Computed values

Calculations on Zr<sub>4</sub>ZnP (P4/mcc, #124) with r2SCAN yield a 4d-projected electron count per Zr site in the occupied bands of 3.2, an occupied Zr 4d band center relative to the Fermi level of -1.42 eV, a 3d-projected electron count per Zn site in the occupied bands of 9.9, an occupied Zn 3d band center relative to the Fermi level of -7.04 eV, a 3p-projected electron count per P site in the occupied bands of 3.6 and an occupied P 3p band center relative to the Fermi level of -4.16 eV. Calculations on C20H22CuN4O8 (P-1) with r2SCAN+rVV10 yield a 2p-projected electron count per N site in the occupied bands of 3.7, a barycentre of the filled part of the N 2p band referenced to the valence band edge E<sub>v</sub> of -5.96 eV, a 1s-projected electron count per H site in the occupied bands of 0.6, a barycentre of the filled part of the H 1s band referenced to the valence band edge E<sub>v</sub> of -7.06 eV, a 3d-projected electron count per Cu site in the occupied bands of 9.2 and a barycentre of the filled part of the Cu 3d band referenced to the valence band edge E<sub>v</sub> of -2.14 eV. With r2SCAN, we obtain for Ag<sub>2</sub>Nb<sub>2</sub>(P<sub>2</sub>O<sub>7</sub>)<sub>3</sub> (P6<sub>3</sub>/m, #176) a 4d-projected electron count per Ag site in the occupied bands of 9.9, a barycentre of the filled part of the Ag 4d band referenced to the valence band edge E<sub>v</sub> of -0.63 eV, a 4d-projected electron count per Nb site in the occupied bands of 2.4, a barycentre of the filled part of the Nb 4d band referenced to the valence band edge E<sub>v</sub> of -6.54 eV, a 3p-projected electron count per P site in the occupied bands of 1.0 and a barycentre of the filled part of the P 3p band referenced to the valence band edge E<sub>v</sub> of -6.89 eV. With r2SCAN, we obtain for ordered ZnIn<sub>0.5</sub>Ga<sub>0.5</sub> (Cmcm, #63) a 3d-projected electron count per Zn site in the occupied bands of 10, an occupied Zn 3d band center relative to the Fermi level of -7.69 eV, a 5s-projected electron count per In site in the occupied bands of 1.4, an occupied In 5s band center relative to the Fermi level of -4.84 eV, a 5p-projected electron count per In site in the occupied bands of 2.2 and an occupied In 5p band center relative to the Fermi level of -4.04 eV.